formula & symmetry & theory & remark & result \\
\hline
Mg$_3$P$_2$ & Pn-3m, cubic & SevenNet-0 (machine-learned potential) & - & unit cell volume 221.4 Å³; number of formula units Z 2; volume per atom 22.14 Å³ \\
DyTb3N4 & Pm-3m & r²SCAN & - & unit cell volume 118.9 Å³; number of atoms in the cell 8 \\
KNaC$_2$ & Pmmn, orthorhombic & PET-OMat-S (machine-learned potential) & - & unit cell volume 163.9 Å³; number of formula units Z 2; volume per atom 20.49 Å³ \\
NiCu$_3$ & Fm-3m, cubic & r²SCAN & - & unit cell volume 179.3 Å³; number of atoms in the cell 16; volume per atom 11.21 Å³ \\
HgPdS$_2$ & C2/m, monoclinic & r²SCAN & - & unit cell volume (8 atoms) 175.3 Å³; volume per atom 21.91 Å³ \\
La$_4$Rh$_2$Cu$_3$Au & Cm, monoclinic & PBEsol & - & unit cell volume 435.7 Å³; number of formula units Z 2; volume per atom 21.78 Å³ \\
VH$_4$O$_2$BrCl & Cm, monoclinic & HSE06 & not the ground state & unit cell volume (18 atoms) 262.3 Å³ \\
Nb$_3$SeS$_3$ & P2$_1$/m, monoclinic & r²SCAN+rVV10 & - & unit cell volume (Z = 2) 275.5 Å³; volume per atom 19.68 Å³ \\
PdAu2Zn2 & R-3m & r²SCAN & - & unit cell volume (hexagonal axes, 15 atoms) 231.9 Å³; volume per atom 15.46 Å³ \\
Mg6MnAs2 & P-62m & PET-OMat-S (machine-learned potential) & - & unit cell volume (Z = 1) 177.1 Å³ \\
SrAuIn & Pnma, orthorhombic & PBEsol & - & unit cell volume (12 atoms) 306.0 Å³ \\
C$_6$H$_{18}$Cl$_2$O$_6$P$_2$Pd & Cc, monoclinic & r²SCAN+rVV10 & - & unit cell volume (Z = 4) 1427 Å³ \\
Sc$_4$O$_4$(OH)$_3$F & Pm, monoclinic & r²SCAN & - & unit cell volume (Z = 1) 182.1 Å³ \\
Pd$_3$IrPt$_2$Ge$_3$ & Pm, monoclinic & PET-OMat-S (machine-learned potential) & - & unit cell volume 140.6 Å³; number of formula units Z 1 \\
K$_3$RbSnGeAs$_4$ & P1, triclinic & MACE-MPA-0 (machine-learned potential) & - & unit cell volume (10 atoms) 338.6 Å³ \\
La$_8$Ru$_3$I$_2$Cl$_2$ & C2/m, monoclinic & r²SCAN+rVV10 & - & unit cell volume (Z = 2) 935.4 Å³ \\
WHfS2Te2 & P-6m2 & rev-vdW-DF2 & - & unit cell volume 140.4 Å³; number of formula units Z 1 \\
MgC$_4$N$_2$H$_4$Cl$_2$ & Cmmm, orthorhombic & r²SCAN & - & unit cell volume (26 atoms) 320.3 Å³ \\
AgCuZnGeTe$_4$ & I-4, tetragonal & r²SCAN & - & unit cell volume 461.5 Å³; number of formula units Z 2; volume per atom 28.85 Å³ \\
K2CuNiF6 & P4mm & PBE+U & - & unit cell volume 135.7 Å³; number of atoms in the cell 10 \\
Sn$_3$Si$_{11}$ & R3m, rhombohedral & PBEsol & - & unit cell volume (hexagonal axes) 958.2 Å³; number of formula units Z 3 \\
BaSrCu$_2$S$_3$ & Pnma, orthorhombic & r²SCAN & - & unit cell volume (28 atoms) 625.2 Å³ \\
CaCrGe2O6 & P21/c & r²SCAN+U & - & unit cell volume 482.0 Å³; number of formula units Z 4 \\
FePd & Pm-3m & SevenNet-0 (machine-learned potential) & not the ground state & unit cell volume 28.49 Å³; number of atoms in the cell 2 \\